* intermetallic Y3Ag2Ga4 (space group C2/m): r2SCAN C_abs/V of a small sphere in water (400–700 nm) 17 μm²/μm³, C_abs/V of a small sphere in water (700–1350 nm) 4.5 μm²/μm³